{"compound": "aluminum nitride AlN", "system": "Al-site Ge", "method": "HSE06", "ε(+1/-1) − E_v [eV]": 4.77, "E_c − ε(+1/-1) [eV]": 0.83}